monoclinic Po3AsP (P2/c), SL with (m, n) = (2, 2) / r2SCAN+D3(BJ) / volume 29.5 Å³ per atom
orthorhombic CaPd5In2 (Immm) / r2SCAN / states at the Fermi level 0.34 per eV per atom
orthorhombic Sr2Ta2O7 (Cmc21) / r2SCAN shifted to the HSE06 gap / refractive index at 589 nm (along a) 2.02 / refractive index at 589 nm (along b) 2.01 / refractive index at 589 nm (along c) 2.06
orthorhombic Y2PdPtAl4 (Amm2) / r2SCAN / unscreened plasma energy of free electrons 3.90 eV / least unscreened plasma energy over polarisations 2.85 eV / lowest plasmon 15.25 eV / plasmonic quality −ε1/ε2 at 633 nm 0.15 / sunlight absorbed by an opaque piece 44 % / daylight through a 10 nm film 25 %
rhombohedral Mn3RhTe8 (R-3m) / r2SCAN with spin–orbit coupling / orbital moments (spins along c, Rh) 0.024 μB / orbital moments (spins along a, Rh) 0.040 μB
YCo2Zn5 (Immm) / r2SCAN / net magnetic moment 0.00 μB per atom
amorphous S50Si36Ge14 / r2SCAN+rVV10 (remark: a learned potential made the glass) / electronic dielectric constant 6.15 / static dielectric constant 8.66
tetragonal Sr4As2O (I4/mmm), conduction electrons / HSE06 with spin–orbit coupling / highest power factor over relaxation time (with a coefficient of at least 100 microvolt per K, 900 K) 12 ×10¹⁰ W/(m K² s)